Task: estimate the DFT-PBEsol result for HfCoIr2Si4 in Pm.
Answer: cell volume V (Z = 1) 113.7 Å³

Q: What does PET-OMat-S (machine-learned potential) give for Sr4Ag in Pm-3m?
A: The unit-cell volume (Z = 1) is 247.3 Å³ and the volume per atom is 49.46 Å³.